Na2PdPb [F-43m, no. 216] by DFT-PBE => unit cell volume 354.2 Å³, number of formula units Z 4
YCuS2 [C2/m] by hybrid DFT (HSE06) => unit cell volume 333.1 Å³, number of formula units Z 4, volume per atom 20.82 Å³
Ca6MgCu5PbP5 [P-62m, no. 189] by r2SCANh => unit cell volume 359.8 Å³, number of formula units Z 1, volume per atom 19.99 Å³
Sr2ZrTiO6 [I4/m] by DFT (r2SCAN) => unit cell volume 258.0 Å³, number of formula units Z 2, volume per atom 12.90 Å³
Li3PdGa3Sn2 [P-62m, no. 189] by PET-MAD-S 1.6 (machine-learned potential) => unit cell volume 160.8 Å³, number of formula units Z 1
NaScS2 [P6_3/mmc, no. 194] by HSE12s => unit cell volume (8 atoms) 162.5 Å³
ilmenite-type MgGeO3 [R-3, no. 148] by MACE-MPA-0 (machine-learned potential) => unit cell volume (hexagonal axes) 302.5 Å³, number of atoms in the cell 30
PdAu2In [F-43m, no. 216] by DFT-PBEsol => unit cell volume (Z = 4) 273.8 Å³
Sn2SeS3 [C2] by r2SCAN+rVV10 (remark: doubtful: it relaxed to a cell whose proportions differ from the given one's by over 8%) => unit cell volume 335.4 Å³, number of atoms in the cell 12
ordered Ge0.25Si0.75 [P-4m2, no. 115] by DFT (r2SCAN) => unit cell volume (4 atoms) 82.88 Å³, volume per atom 20.72 Å³
La4GeSbTe2 [P2/m] by DFT (r2SCAN) => unit cell volume 271.4 Å³, number of formula units Z 1
VW2N3 [P-6m2, no. 187] by DFT-PBE => unit cell volume (Z = 1) 59.38 Å³
Ba2CuMoSe6 [I4/m, no. 87] by PET-OMat-S (machine-learned potential) => unit cell volume (Z = 2) 533.4 Å³
rock-salt HgTe [Fm-3m, no. 225] by WC => unit cell volume 217.6 Å³, number of atoms in the cell 8
1T-TiTe2 [P-3m1, no. 164] by DFT-PBE => unit cell volume (Z = 1) 85.38 Å³
SrAg2Se2 [P-3m1, no. 164] by DFT (r2SCAN) => unit cell volume 124.2 Å³, number of formula units Z 1, volume per atom 24.84 Å³